First-principles data

We ran DFT (r2SCAN) on a Sr dopant on a Zr site complexed with an interstitial H atom in monoclinic zirconium(IV) oxide (P2_1/c) (remark: the host may rearrange around Sr_Zr–H_i(+1)) and found that its metastable ε(+/0) − Ev is 0.41 eV.
We ran DFT (r2SCAN) on an As dopant on a N site complexed with interstitial N in gallium mononitride (remark: As_N–N_i(+3) has rearranged away from the named sites) and found that its metastable ε(3+/2+) − Ev is 0.83 eV.
When a S dopant on an O site complexed with a S dopant on an O site in baddeleyite-type hafnium(IV) oxide is calculated with hybrid DFT (HSE06) (remark: the host may rearrange around S_O–S_O(+8); S_O–S_O(+8) may not be converged; a level of S_O–S_O may be missing), the metastable ε(8+/7+) − Ev is 1.34 eV and the metastable Ec − ε(8+/7+) is 4.35 eV.
When N on O's site next to Y on Ti's site in anatase TiO2 (I41/amd) is calculated with hybrid DFT (HSE06), the metastable ε(0/-) − Ev is 2.42 eV, the metastable Ec − ε(0/-) is 1.23 eV, the metastable ε(-/2-) − Ev is 2.13 eV and the metastable Ec − ε(-/2-) is 1.51 eV.
When an Al dopant on a Ga site complexed with a C dopant on an O site in beta-gallium sesquioxide is calculated with PBE0 (remark: Al_Ga–C_O(+2) has rearranged away from the named sites; the host may rearrange around Al_Ga–C_O(+2)), the metastable ε(3+/2+) − Ev is 2.69 eV.